Computed values

strontium titanate (SrTiO$_3$) [Imma]; r2SCAN; unit cell volume (20 atoms) 239.6 Å³
intermetallic NbRu [P4/nmm]; HSE06; unit cell volume 63.09 Å³; number of atoms in the cell 4
C$_7$H$_9$N [Fdd2]; r2SCAN+rVV10; unit cell volume (136 atoms) 1213 Å³
MgLi$_2$GeTe$_4$ [I-4]; r2SCAN; unit cell volume (Z = 2) 504.0 Å³; volume per atom 31.50 Å³
Ti$_2$SiGe$_3$ [P3m1]; optB86b-vdW; unit cell volume (6 atoms) 143.3 Å³
CdB$_2$SiO$_6$ [R-3]; MACE-MPA-0 (machine-learned potential); unit cell volume (hexagonal axes, Z = 3) 283.5 Å³
rubidium strontium bismuth oxide RbSr$_2$BiO$_5$ [Immm]; r2SCAN+D3(BJ); unit cell volume (18 atoms) 306.7 Å³
γ-Si3N4 [Fd-3m]; vdW-DF-cx; unit cell volume (Z = 8) 473.0 Å³; volume per atom 8.447 Å³
LaIBr [P21/m]; rev-vdW-DF2; unit cell volume 221.6 Å³; number of atoms in the cell 6
LiCl·6H$_2$O [C2]; r2SCAN; unit cell volume (Z = 2) 310.4 Å³
rock salt cadmium sulfide [Fm-3m]; LDA; unit cell volume (Z = 4) 156.0 Å³
rhombohedral Bi [R-3m]; PBE; unit cell volume (hexagonal axes, 6 atoms) 220.6 Å³; volume per atom 36.76 Å³